First-principles data

Crystal, Space group, Method, Result
hexagonal ordered W0.5Mo0.5Co3, P-6m2, DFT (PBEsol), volume of the unit cell (8 atoms) 88.81 Å³
tetragonal Al4AsS3, I4/mmm, PET-OMAD-S (machine-learned potential), cell volume V 270.4 Å³; number of atoms in the cell 16
tetragonal ScLaSe2, P4/mmm, PET-OMat-S (machine-learned potential), unit-cell volume (4 atoms) 100.9 Å³
WAl, P4/nmm, PET-MAD-S 1.6 (machine-learned potential), unit cell volume 61.56 Å³; number of formula units Z 2; volume per atom 15.39 Å³
rhombohedral AlN2O6F, R-3, r²SCAN+rVV10, "volume of the conventional unit cell (hexagonal axes, Z = 9) 1044 Å³"
tetragonal W3Si4, I4/mmm, r²SCAN+rVV10+SOC, volume of the unit cell 191.3 Å³; number of formula units Z 2
tetragonal Sn4Zn3PdBa2, P-4m2, r2SCAN meta-GGA, unit cell volume (10 atoms) 253.3 Å³; volume per atom 25.33 Å³
full-Heusler AlCrMn2, -, DFT (PBE), cell volume V 187.7 Å³; number of formula units Z 4
rhombohedral GaCuSTe, R3m, PET-OMAD-S+D3(BJ) (machine-learned potential), "volume of the unit cell (hexagonal axes, 12 atoms) 256.2 Å³"
AlPd2Cu, P4/mmm, HSE06 hybrid DFT, cell volume (4 atoms) 54.75 Å³; volume per atom 13.69 Å³
monoclinic Pd3NiCs2F12, C2/m, r²SCAN+U, unit cell volume 603.0 Å³; number of atoms in the cell 36
zinc-blende TiC, F-43m, AM05, volume of the unit cell (Z = 4) 102.8 Å³; volume per atom 12.85 Å³
orthorhombic Mo11Ti, Cmmm, r2SCAN meta-GGA, unit cell volume 374.8 Å³; number of formula units Z 2
SrGe2P2, R-3m, rev-vdW-DF2, unit cell volume (hexagonal axes) 333.9 Å³; number of atoms in the cell 15; volume per atom 22.26 Å³
monoclinic ZnMgSi2N4, Pc, DFT (PBEsol), unit cell volume 167.4 Å³; number of atoms in the cell 16
cubic In3Lu, Pm-3m, DFT (PBEsol), unit-cell volume (Z = 1) 92.51 Å³